Within r2SCAN meta-GGA, Ga2Pd2ScY in P-3m1 is found to have a spectral extent of optical hyperbolicity of 0.00 eV and an interband ε2 averaged over 800–2500 nm of 28.

Within r2SCAN meta-GGA, In2TiZr3 in Cmmm is found to have a spectral extent of optical hyperbolicity of 0.00 eV and an interband ε2 averaged over 800–2500 nm of 43.

Ag6Mg6Ca in Immm was studied in r2SCAN meta-GGA, where its spectral extent of optical hyperbolicity equals 0.00 eV and its interband ε2 averaged over 800–2500 nm equals 39.

Within r2SCAN meta-GGA, AlCu in C2/m is found to have a spectral extent of optical hyperbolicity of 0.00 eV and an interband ε2 averaged over 800–2500 nm of 37.